Simulation summary

Compound; Space group; Method; Poisson's ratio (Voigt–Reuss–Hill average); vL (polycrystal) [km s⁻¹]; vt (polycrystal) [km s⁻¹]; Debye temperature from elastic wave velocities [K]
TiNbSiGe; Cmm2; GGA-PBEsol; 0.306; 6.085; 3.216; 429.5
K4SeS4; P-43m; MACE-MPA-0 (machine-learned potential); 0.313; 3.556; 1.854; 194.9
cubic KH; No. 225; GGA-PBEsol; 0.199; 4.432; 2.716; 318.5
AuCu3-type In3Sc; No. 221; GGA-PBEsol; 0.322; 3.717; 1.903; 226.2